First-principles data

r2SCAN+rVV10 predicts that TaOI₂ (space group C2/m, monoclinic) (for T = 600 K) has a κL along a in a single 100 nm grain of 0.60 W m-1 K-1, a lattice thermal conductivity along the b axis within a single 100 nm grain of 9.4 W m-1 K-1 and a lattice thermal conductivity along the c axis within a single 100 nm grain of 4.2 W m-1 K-1. DFT (r2SCAN) gives MgAlCrS4 (space group Imma) (at 600 K) a κL along a in a single 100 nm grain of 4.2 W m-1 K-1, a lattice thermal conductivity along the b axis within a single 100 nm grain of 4.9 W m-1 K-1 and a lattice thermal conductivity along the c axis within a single 100 nm grain of 4.3 W m-1 K-1. r2SCAN+rVV10 predicts that Ac₂SiI₂ (space group R-3m, rhombohedral) (for T = 300 K) has a κL along a in a single 100 nm grain of 2.7 W m-1 K-1, a lattice thermal conductivity along the b axis within a single 100 nm grain of 2.7 W m-1 K-1 and a lattice thermal conductivity along the c axis within a single 100 nm grain of 0.43 W m-1 K-1. DFT (r2SCAN) predicts that ordered ZnTe₀.₅S₀.₅ (space group Cm, monoclinic) (for T = 600 K) has a κL along a in a single 100 nm grain of 2.5 W m-1 K-1, a lattice thermal conductivity along the b axis within a single 100 nm grain of 3.1 W m-1 K-1 and a lattice thermal conductivity along the c axis within a single 100 nm grain of 2.6 W m-1 K-1. r2SCAN+rVV10 predicts that BiSbTe₂S (space group R3m, rhombohedral) (for T = 300 K) has a κL along a in a single 100 nm grain of 1.5 W m-1 K-1, a lattice thermal conductivity along the b axis within a single 100 nm grain of 1.5 W m-1 K-1 and a lattice thermal conductivity along the c axis within a single 100 nm grain of 0.29 W m-1 K-1. DFT (r2SCAN) gives Ba₂CuO₂Se (space group P4/mmm, tetragonal) (for T = 600 K) a κL along a in a single 100 nm grain of 2.1 W m-1 K-1, a lattice thermal conductivity along the b axis within a single 100 nm grain of 2.1 W m-1 K-1 and a lattice thermal conductivity along the c axis within a single 100 nm grain of 0.92 W m-1 K-1. r2SCAN+rVV10 predicts that inverse perovskite Ba₃SiO (for T = 300 K) has a κL along a in a single 100 nm grain of 1.2 W m-1 K-1, a lattice thermal conductivity along the b axis within a single 100 nm grain of 1.2 W m-1 K-1 and a lattice thermal conductivity along the c axis within a single 100 nm grain of 1.2 W m-1 K-1. DFT (r2SCAN) predicts that Ho₃ScO₆ (space group R-3, rhombohedral) (for T = 300 K) has a κL along a in a single 100 nm grain of 5.9 W m-1 K-1, a lattice thermal conductivity along the b axis within a single 100 nm grain of 5.9 W m-1 K-1 and a lattice thermal conductivity along the c axis within a single 100 nm grain of 5.1 W m-1 K-1. DFT (r2SCAN) predicts that marcasite-type OsSb₂ (for T = 300 K) has a κL along a in a single 100 nm grain of 13 W m-1 K-1, a lattice thermal conductivity along the b axis within a single 100 nm grain of 14 W m-1 K-1 and a lattice thermal conductivity along the c axis within a single 100 nm grain of 14 W m-1 K-1. DFT (r2SCAN) gives LaSiBO₅ stillwellite (space group P3₁, trigonal) (for T = 600 K) a κL along a in a single 100 nm grain of 1.5 W m-1 K-1, a lattice thermal conductivity along the b axis within a single 100 nm grain of 1.5 W m-1 K-1 and a lattice thermal conductivity along the c axis within a single 100 nm grain of 3.2 W m-1 K-1. DFT (r2SCAN) gives SrCa₂SbN (space group P4/mmm, tetragonal) (for T = 600 K) a κL along a in a single 100 nm grain of 1.9 W m-1 K-1, a lattice thermal conductivity along the b axis within a single 100 nm grain of 1.9 W m-1 K-1 and a lattice thermal conductivity along the c axis within a single 100 nm grain of 1.5 W m-1 K-1. DFT (r2SCAN) predicts that ordered Mg₀.₅Zn₀.₅S (space group P-4m2, tetragonal) (for T = 600 K) has a κL along a in a single 100 nm grain of 5.6 W m-1 K-1, a lattice thermal conductivity along the b axis within a single 100 nm grain of 5.6 W m-1 K-1 and a lattice thermal conductivity along the c axis within a single 100 nm grain of 3.5 W m-1 K-1. r2SCAN+rVV10 gives WMo3Te2Se6 (space group P3m1) (at 600 K) a κL along a in a single 100 nm grain of 12 W m-1 K-1, a lattice thermal conductivity along the b axis within a single 100 nm grain of 12 W m-1 K-1 and a lattice thermal conductivity along the c axis within a single 100 nm grain of 0.28 W m-1 K-1. r2SCAN+rVV10 gives SrMg₂Sb₂ (space group P-3m1, trigonal) (for T = 300 K) a κL along a in a single 100 nm grain of 5.3 W m-1 K-1, a lattice thermal conductivity along the b axis within a single 100 nm grain of 5.3 W m-1 K-1 and a lattice thermal conductivity along the c axis within a single 100 nm grain of 5.0 W m-1 K-1. DFT (r2SCAN) predicts that Cu₃SbS₄ (space group Pmn2₁, orthorhombic) (for T = 300 K) has a κL along a in a single 100 nm grain of 2.9 W m-1 K-1, a lattice thermal conductivity along the b axis within a single 100 nm grain of 2.7 W m-1 K-1 and a lattice thermal conductivity along the c axis within a single 100 nm grain of 3.0 W m-1 K-1. DFT (r2SCAN) gives ordered Sr₀.₅Ca₀.₅O (space group R-3m, rhombohedral) (for T = 300 K) a κL along a in a single 100 nm grain of 6.2 W m-1 K-1, a lattice thermal conductivity along the b axis within a single 100 nm grain of 6.2 W m-1 K-1 and a lattice thermal conductivity along the c axis within a single 100 nm grain of 4.8 W m-1 K-1.